Simulation summary

| Compound | Space group | Method | Result |
|---|---|---|---|
| HfTi2Co2Li3 | Ama2 | MACE-MPA-0 (machine-learned potential) | unit cell volume (32 atoms) 502.5 Å³ |
| Se | C2/c | rev-vdW-DF2 | volume of the unit cell (8 atoms) 223.3 Å³ |
| CaTi2Ir2 | I4/mmm | MACE-MPA-0 (machine-learned potential) | unit cell volume (Z = 2) 196.2 Å³ |
| V2Rh2In | I4/mmm | DFT-PBEsol | volume of the unit cell 145.1 Å³; number of atoms in the cell 10 |
| C28H32HgO9 | C2 | HSE06+D3 | unit cell volume 1299 Å³; number of atoms in the cell 140 |
| AgCu2AsO4 | P1 | r2SCAN+rVV10 | unit cell volume (80 atoms) 979.2 Å³ |
| bcc Fe | - | DFT-r2SCAN | unit cell volume 23.57 Å³; number of atoms in the cell 2 |
| Ga8P4As3Sb | P3m1 | DFT-PBEsol | volume of the conventional unit cell 352.4 Å³; number of atoms in the cell 16 |
| Zr4ON3 | Pm-3m | DFT-r2SCAN | unit-cell volume 96.24 Å³; number of formula units Z 1; volume per atom 12.03 Å³ |
| SnGeSi | Imm2 | DFT-PBEsol | unit cell volume 119.3 Å³; number of formula units Z 2 |
| TlAlMo2O8 | P-3m1 | LC-ωPBE | cell volume 201.2 Å³; number of atoms in the cell 12 |
| RbAuTe | Pmma | DFT-PBE | volume of the unit cell (Z = 2) 232.7 Å³; volume per atom 38.79 Å³ |
| Ca4FeO5 | R-3m | r2SCAN+U | unit cell volume (hexagonal axes) 777.0 Å³; number of atoms in the cell 60 |
| ZnInGeN3 | Pna2_1 | DFT-r2SCAN | volume of the conventional unit cell 304.1 Å³; number of formula units Z 4 |
| InPbSb | P63mc | PET-MAD-S 1.6 (machine-learned potential) | conventional cell volume 191.0 Å³; number of formula units Z 2; volume per atom 31.84 Å³ |
| Ag2PbGeO4 | Ama2 | DFT-PBEsol | unit cell volume 472.6 Å³; number of formula units Z 4 |